Simulation summary

Crystal & Space group & Case & Method & Result \\
\hline
AuLaBaSi$_3$ & #69 & - & r²SCAN & Ba 5d partial density of states at the Fermi level per eV per Ba atom 0.91; La 5d partial density of states at the Fermi level per eV per La atom 0.99; La 4f partial density of states at the Fermi level per eV per La atom 0.097; Au 5d partial density of states at the Fermi level per eV per Au atom 0.067; Si 3p partial density of states at the Fermi level per eV per Si atom 0.23 \\
MoCrCoIr & Pmmm & - & r²SCAN & μ_Mo -0.50 μ_B; μ_Cr 2.31 μ_B; μ_Co -1.32 μ_B; μ_Ir -0.03 μ_B \\
AgCu$_7$ & #225 & temp. 600 K & r²SCAN & cubic anharmonic force as a percentage of the harmonic force at classical thermal displacements 26; four-phonon percentage of the total scattering rate of heat-carrying phonons 21 \\
SrF$_3$ & #11 & - & r²SCAN & ΔE to next VB (same spin) 0.02 eV \\
Mg5Si2O8F2 & P21/c & at 300 K & r²SCAN & Λ$_{median}$ of heat-carrying phonons 37 nm; median group velocity of heat-carrying phonons 4.5 km s⁻¹; median heat-carrier lifetime 7.9 ps \\
AlLi$_6$Sb$_3$ & #11 & - & r²SCAN & Bader volume averaged over Li sites 4.2 Å³; Bader volume averaged over Al sites 14.3 Å³; Bader volume averaged over Sb sites 58.6 Å³ \\
CuWBa$_2$O$_6$ & #139 & ε$_{biax}$ = -1% in the (001) plane & GGA-PBEsol & DOS near E$_F$ (about ±0.2 eV) 0.105 states/eV per atom; DOS spin polarization near E$_F$ 3.92 %; largest atomic spin magnetic moment 0.534 μ_B; strain energy E$_s$ 2.197 meV atom⁻¹; average in-plane stress (σ$_{xx}$ + σ$_{yy}$)/2 (tensile > 0) -2.692 GPa \\
ZnTl$_3$Rb$_3$F$_8$ & #166 & - & r²SCAN & Zn-site V$_{zz}$ -0.26 ×10²¹ V/m²; EFG asymmetry (Zn) 0.00; absolute value of eQV_zz/h at the zinc nucleus 0.765 MHz; max. NQR freq. (Zn) 0.229 MHz \\